Crystal, Symmetry, Theory, Result
magnesium scandium neptunium nitride Mg2ScNpN4, "P2/m, monoclinic", r2SCAN, unit cell volume 95.28 Å³; number of atoms in the cell 8
W2Co2BAs, Pmn21, PBEsol, unit cell volume (12 atoms) 139.5 Å³; volume per atom 11.63 Å³